First-principles data

Task: estimate the MACE-MPA-0 (machine-learned potential) result for MgCdSe2 (space group R3m).
Answer: formation energy per atom -0.9 eV atom⁻¹

Task: estimate the DFT-r2SCAN result for Y4InN5 (space group P3m1).
Answer: formation energy per atom -1.6 eV atom⁻¹

Task: estimate the DFT-r2SCAN result for InCrS2 (space group P63/mmc).
Answer: formation energy per atom -0.8 eV atom⁻¹

Q: What does DFT-r2SCAN give for Cs2AgPdO4 (space group Amm2)?
A: The formation energy per atom is -0.8 eV atom⁻¹.

Task: estimate the DFT-r2SCAN result for Sc3Ru3Ge2P (space group P-62m).
Answer: formation energy per atom -1.0 eV atom⁻¹

Task: estimate the DFT-r2SCAN result for Ta3InC (space group Cmcm).
Answer: formation energy per atom -0.3 eV atom⁻¹

Task: estimate the PET-OMat-S (machine-learned potential) result for Sc4MoAl3 (space group I4/mmm).
Answer: formation energy per atom -0.3 eV atom⁻¹

Q: What does DFT-PBEsol give for Y3Ni2Ag (space group P4/mmm)?
A: The formation energy per atom is -0.3 eV atom⁻¹.

Q: What does r2SCAN+rVV10 give for C12H12CoN4O4 (space group C2/c)?
A: The formation energy per atom is -0.3 eV atom⁻¹.

Q: What does DFT-r2SCAN give for Sc4SbTe3 (space group P63/mmc)?
A: The formation energy per atom is -1.3 eV atom⁻¹.

Q: What does DFT-r2SCAN give for Ba3TeO6 (space group P2_1/c)?
A: The formation energy per atom is -2.5 eV atom⁻¹.

Q: What does DFT-r2SCAN give for ScNbMn4 (space group R3m)?
A: The formation energy per atom is 0.0 eV atom⁻¹.

Task: estimate the DFT-r2SCAN result for Ta2WC3 (space group P6_3/mmc).
Answer: formation energy per atom -0.4 eV atom⁻¹

Q: What does PET-OMAD-S (machine-learned potential) give for LuScIn2N4 (space group P2/m)?
A: The formation energy per atom is -0.8 eV atom⁻¹.

Task: estimate the r2SCAN+rVV10 result for K3Mo2O7Br (space group P6_3/mmc).
Answer: formation energy per atom -2.1 eV atom⁻¹

Q: What does DFT-r2SCAN give for NaNpTe2O8 (space group P-1)?
A: The formation energy per atom is -1.8 eV atom⁻¹.

Task: estimate the r2SCANh result for CuGa15As15I (space group Cm).
Answer: formation energy per atom -0.4 eV atom⁻¹

Task: estimate the r2SCAN+rVV10 result for K2ReS4 (space group P2_1/m).
Answer: formation energy per atom -0.9 eV atom⁻¹

Q: What does DFT-r2SCAN give for Y6PtS5 (space group C2/m)?
A: The formation energy per atom is -2.1 eV atom⁻¹.

Task: estimate the rVV10 result for HfNb2Te6 (space group P-31m).
Answer: formation energy per atom -0.5 eV atom⁻¹

Task: estimate the DFT-r2SCAN result for a random alloy of Fe0.733Ta0.267B (space group Cmcm).
Answer: formation energy per atom -0.3 eV atom⁻¹

Q: What does DFT (LDA) give for In2GaN3 (space group P-4m2) (remark: doubtful: it includes the strain energy of another functional's geometry)?
A: The formation energy per atom is -0.3 eV atom⁻¹.

Q: What does WC give for NaAgCdS2 (space group P3m1)?
A: The formation energy per atom is -0.6 eV atom⁻¹.

Task: estimate the rVV10 result for ordered TiReS3.5Te0.5 (space group Pm).
Answer: formation energy per atom -0.9 eV atom⁻¹